Task: estimate the r2SCAN result for Ti<sub>5</sub>Ru<sub>6</sub>Sn (Immm).
Answer: nearest neighbours (Ti–Ru) 2.64 Å and nearest neighbours (Ru–Sn) 2.71 Å

Task: estimate the r2SCAN result for K<sub>2</sub>EuNb<sub>5</sub>O<sub>15</sub> (Pbam).
Answer: nearest neighbours (Nb–O) 1.89 Å, nearest neighbours (Eu–O) 2.49 Å and nearest neighbours (K–O) 2.82 Å

Q: What does r2SCAN give for Sr<sub>2</sub>AuGa<sub>3</sub>Sn<sub>4</sub> (P-4m2)?
A: The nearest neighbours (Ga–Sn) is 2.66 Å, the nearest neighbours (Au–Sn) is 2.80 Å and the nearest neighbours (Sr–Au) is 3.49 Å.

Task: estimate the r2SCAN result for Co2Pt (Cmcm).
Answer: nearest neighbours (Co–Co) 2.51 Å and nearest neighbours (Co–Pt) 2.58 Å

Q: What does r2SCAN give for ordered Sr<sub>3.5</sub>Ca<sub>0.5</sub>RhO<sub>6</sub> (R32)?
A: The nearest neighbours (Rh–O) is 2.04 Å, the nearest neighbours (Ca–O) is 2.35 Å and the nearest neighbours (Sr–O) is 2.43 Å.

Q: What does r2SCAN give for NiRuIr (Imm2)?
A: The nearest neighbours (Ru–Ir) is 2.59 Å and the nearest neighbours (Ni–Ir) is 2.60 Å.

Q: What does r2SCAN give for Ba<sub>3</sub>Cu<sub>2</sub>Zn<sub>2</sub>P<sub>4</sub> (P-3m1)?
A: The nearest neighbours (Cu–P) is 2.41 Å, the nearest neighbours (Zn–P) is 2.49 Å and the nearest neighbours (Ba–P) is 3.22 Å.

Q: What does r2SCAN give for Ba<sub>2</sub>Zn<sub>3</sub>Si<sub>4</sub> (C2/m)?
A: The nearest neighbours (Si–Si) is 2.37 Å, the nearest neighbours (Zn–Si) is 2.54 Å and the nearest neighbours (Ba–Si) is 3.22 Å.